Calculated properties

1. Zn<sub>3</sub>InGaO<sub>6</sub> (R3m, rhombohedral), electron carriers: HSE06+SOC absolute Seebeck coefficient S(T = 600 K) at doping level N = 1e+18 cm⁻³ -408 μV K⁻¹, absolute Seebeck coefficient S(T = 600 K) at doping level N = 1e+19 cm⁻³ -217 μV K⁻¹, absolute Seebeck coefficient S(T = 600 K) at doping level N = 1e+20 cm⁻³ -72 μV K⁻¹
2. SrLaAuTe<sub>2</sub>Se (Cmcm, orthorhombic), hole transport: HSE06+SOC absolute Seebeck coefficient S(T = 600 K) at doping level N = 1e+18 cm⁻³ 540 μV K⁻¹, absolute Seebeck coefficient S(T = 600 K) at doping level N = 1e+19 cm⁻³ 347 μV K⁻¹, absolute Seebeck coefficient S(T = 600 K) at doping level N = 1e+20 cm⁻³ 179 μV K⁻¹, absolute Seebeck coefficient S(T = 600 K) at doping level N = 1e+21 cm⁻³ 60 μV K⁻¹